Task: estimate the r²SCAN+rVV10 result for Ru(0001) in contact with LiF(001) (rock salt structure).
Answer: separation between the metal and substrate slabs 2.94 Å

Task: estimate the r²SCAN+rVV10 result for Au(001) in contact with MgTiO3(10−14) (ilmenite structure).
Answer: separation between the metal and substrate slabs 1.79 Å

Q: What does r²SCAN+rVV10 give for RuAl(110) on HfO2(111) (baddeleyite structure)?
A: The separation between the metal and substrate slabs is 2.01 Å.

Q: What does r²SCAN+rVV10 give for Ru(0001) on SrF2(110) (fluorite structure)?
A: The separation between the metal and substrate slabs is 2.28 Å.

Q: What does r²SCAN+rVV10 give for La(111) on LaInO3(100) (orthorhombic perovskite structure) (remark: the interface didn't stay intact)?
A: The separation between the metal and substrate slabs is -0.49 Å.